1. monoclinic PdPt₂Ga₂ in C2/m, monoclinic: DFT (r2SCAN) Fermi-level density of states 0.25 per eV per atom
2. Ca2Mg in Cmcm: DFT (r2SCAN) Fermi-level density of states 0.88 per eV per atom
3. cubic HfPtCuGa in F4̄3m, cubic: DFT (r2SCAN) Fermi-level density of states 0.30 per eV per atom
4. rhombohedral Sr₂LaIr₉ in R3̄m, rhombohedral: DFT (r2SCAN) Fermi-level density of states 0.80 per eV per atom